formula & symmetry & case & method & remark & result \\
\hline
In4GeS4 & Pa-3 & electrons as charge carriers & r²SCAN+SOC & - & Seebeck coefficient at 900 K (doping 1e+18 per cm³) -414 μV/K; Seebeck coefficient at 900 K (doping 1e+19 per cm³) -224 μV/K; Seebeck coefficient at 900 K (doping 1e+20 per cm³) -81 μV/K \\
In2SiS3 & P-1 & p-type carriers & HSE06+SOC & - & Seebeck coefficient at 900 K (doping 1e+18 per cm³) 536 μV/K; Seebeck coefficient at 900 K (doping 1e+19 per cm³) 375 μV/K; Seebeck coefficient at 900 K (doping 1e+20 per cm³) 184 μV/K; Seebeck coefficient at 900 K (doping 1e+21 per cm³) 52 μV/K \\
HfScCuS4 & Imma & electrons as charge carriers & r²SCAN+SOC & The undoped crystal's own electrons and holes change the coefficient by 10 μV/K or more up to 10¹⁸ per cm³ at 300 K, up to 10¹⁹ at 600 K and up to 10¹⁹ at 900 K, and the second set's often at heavier doping and lower temperature too. Those values hang on the gap, and on giving electrons and holes the same relaxation time. r2SCAN usually makes a gap too narrow. HSE06 gives these bands a gap of 0.89 eV & Seebeck coefficient at 900 K (doping 1e+18 per cm³) -36 μV/K; Seebeck coefficient at 900 K (doping 1e+19 per cm³) -82 μV/K; Seebeck coefficient at 900 K (doping 1e+20 per cm³) -132 μV/K \\
LaTe3 & Cmcm & electrons & r²SCAN+SOC & The undoped crystal's own electrons and holes change the coefficient by 10 μV/K or more up to 10²¹ per cm³ at 300 K, up to 10²¹ at 600 K and up to 10²¹ at 900 K, and the second set's often at heavier doping and lower temperature too. Those values hang on the overlap, and on giving electrons and holes the same relaxation time. r2SCAN can close a real gap. HSE06 gives these bands no gap & Seebeck coefficient at 900 K (doping 1e+21 per cm³) -4 μV/K \\
TiRhAs & Pnma & holes & r²SCAN+SOC & The undoped crystal's own electrons and holes change the coefficient by 10 μV/K or more up to 10²¹ per cm³ at 300 K, up to 10²¹ at 600 K and up to 10²¹ at 900 K, and the second set's often at heavier doping and lower temperature too. Those values hang on the overlap, and on giving electrons and holes the same relaxation time. r2SCAN can close a real gap. HSE06 gives these bands no gap & Seebeck coefficient at 900 K (doping 1e+18 per cm³) 14 μV/K; Seebeck coefficient at 900 K (doping 1e+19 per cm³) 15 μV/K; Seebeck coefficient at 900 K (doping 1e+20 per cm³) 19 μV/K; Seebeck coefficient at 900 K (doping 1e+21 per cm³) 51 μV/K \\
Li2C6H4O8S2·2H2O & P-1 & p-type carriers & HSE06+SOC & The holes are so heavy that they may hop rather than move in bands, which the calculation assumes & Seebeck coefficient at 900 K (doping 1e+18 per cm³) 766 μV/K; Seebeck coefficient at 900 K (doping 1e+19 per cm³) 568 μV/K; Seebeck coefficient at 900 K (doping 1e+20 per cm³) 368 μV/K; Seebeck coefficient at 900 K (doping 1e+21 per cm³) 160 μV/K \\
TaGaCaO5 & C2/c & p-type carriers & r²SCAN+SOC & - & Seebeck coefficient at 900 K (doping 1e+18 per cm³) 814 μV/K; Seebeck coefficient at 900 K (doping 1e+19 per cm³) 616 μV/K; Seebeck coefficient at 900 K (doping 1e+20 per cm³) 418 μV/K; Seebeck coefficient at 900 K (doping 1e+21 per cm³) 222 μV/K \\
CuMg2GaS4 & I-42m & holes & HSE06+SOC & - & Seebeck coefficient at 900 K (doping 1e+18 per cm³) 838 μV/K; Seebeck coefficient at 900 K (doping 1e+19 per cm³) 640 μV/K; Seebeck coefficient at 900 K (doping 1e+20 per cm³) 442 μV/K; Seebeck coefficient at 900 K (doping 1e+21 per cm³) 250 μV/K \\
AgTaTeO6 & P-31c & holes & r²SCAN+SOC & The undoped crystal's own electrons and holes change the coefficient by 10 μV/K or more up to 10¹⁹ per cm³ at 900 K, and the second set's often at heavier doping and lower temperature too. Those values, of which some even have their sign reversed, hang on the gap, and on giving electrons and holes the same relaxation time. r2SCAN usually makes a gap too narrow. HSE06 gives these bands a gap of 2.26 eV & Seebeck coefficient at 900 K (doping 1e+19 per cm³) 572 μV/K; Seebeck coefficient at 900 K (doping 1e+20 per cm³) 422 μV/K; Seebeck coefficient at 900 K (doping 1e+21 per cm³) 225 μV/K \\
niobium oxyphosphate & Pna2_1 & p-type carriers & HSE06+SOC & - & Seebeck coefficient at 900 K (doping 1e+18 per cm³) 790 μV/K; Seebeck coefficient at 900 K (doping 1e+19 per cm³) 592 μV/K; Seebeck coefficient at 900 K (doping 1e+20 per cm³) 393 μV/K; Seebeck coefficient at 900 K (doping 1e+21 per cm³) 196 μV/K \\
ZnGeAsP & Cc & holes & r²SCAN+SOC & - & Seebeck coefficient at 900 K (doping 1e+18 per cm³) 635 μV/K; Seebeck coefficient at 900 K (doping 1e+19 per cm³) 448 μV/K; Seebeck coefficient at 900 K (doping 1e+20 per cm³) 262 μV/K; Seebeck coefficient at 900 K (doping 1e+21 per cm³) 112 μV/K \\
DySI & Pmmn & p-type carriers & r²SCAN+SOC & - & Seebeck coefficient at 900 K (doping 1e+18 per cm³) 720 μV/K; Seebeck coefficient at 900 K (doping 1e+19 per cm³) 522 μV/K; Seebeck coefficient at 900 K (doping 1e+20 per cm³) 325 μV/K; Seebeck coefficient at 900 K (doping 1e+21 per cm³) 141 μV/K \\
ordered Ge0.5Si0.5O2 & I-4 & p-type carriers & HSE06+SOC & The holes are so heavy that they may hop rather than move in bands, which the calculation assumes & Seebeck coefficient at 900 K (doping 1e+18 per cm³) 938 μV/K; Seebeck coefficient at 900 K (doping 1e+19 per cm³) 740 μV/K; Seebeck coefficient at 900 K (doping 1e+20 per cm³) 542 μV/K; Seebeck coefficient at 900 K (doping 1e+21 per cm³) 343 μV/K \\
BeNaSb & P6_3/mmc & electrons as charge carriers & r²SCAN+SOC & The undoped crystal's own electrons and holes change the coefficient by 10 μV/K or more up to 10¹⁸ per cm³ at 900 K, and the second set's often at heavier doping and lower temperature too. Those values hang on the gap, and on giving electrons and holes the same relaxation time. r2SCAN usually makes a gap too narrow. HSE06 gives these bands a gap of 1.27 eV & Seebeck coefficient at 900 K (doping 1e+18 per cm³) -623 μV/K; Seebeck coefficient at 900 K (doping 1e+19 per cm³) -546 μV/K; Seebeck coefficient at 900 K (doping 1e+20 per cm³) -350 μV/K; Seebeck coefficient at 900 K (doping 1e+21 per cm³) -165 μV/K \\
YCu2ScTe4 & P2/m & electrons & HSE06+SOC & - & Seebeck coefficient at 900 K (doping 1e+18 per cm³) -50 μV/K; Seebeck coefficient at 900 K (doping 1e+19 per cm³) -330 μV/K; Seebeck coefficient at 900 K (doping 1e+20 per cm³) -204 μV/K; Seebeck coefficient at 900 K (doping 1e+21 per cm³) -132 μV/K \\
ordered CdTe0.5Se0.5 & R3m & p-type carriers & HSE06+SOC & - & Seebeck coefficient at 900 K (doping 1e+18 per cm³) 496 μV/K; Seebeck coefficient at 900 K (doping 1e+19 per cm³) 372 μV/K; Seebeck coefficient at 900 K (doping 1e+20 per cm³) 194 μV/K; Seebeck coefficient at 900 K (doping 1e+21 per cm³) 74 μV/K \\